DFT results

Task: estimate the r2SCAN result for N at an interstitial site in rhombohedral uranium zirconium carbide (UZrC2) [R-3m, #166].
Answer: partial atomic volume of a single added N atom 6.4 Å^3 and net spin moment change of the simulation cell after inserting one nitrogen atom 3.31 μB